First-principles data

crystal; space group; functional; TCR at 300 K [% per K]; ρ(77 K) [μΩ-cm]; lowest 8 nm nanowire resistivity among the three axes at 300 K [μΩ-cm]; current-weighted average electron MFP ⟨ℓ⟩ at 300 K [nm]; Drude momentum relaxation time at 300 K [fs]; electronic thermal conductivity κe at 300 K estimated using the Wiedemann-Franz law [W/(m K)]
Ge5Te6; R-3m; PBEsol+SOC; 0.34; 13; 77; 3.6; 6.2; 12
L12 Cu3Al; Pm-3m; DFT-r2SCAN; 0.37; 0.61; 13; 19; 15; 180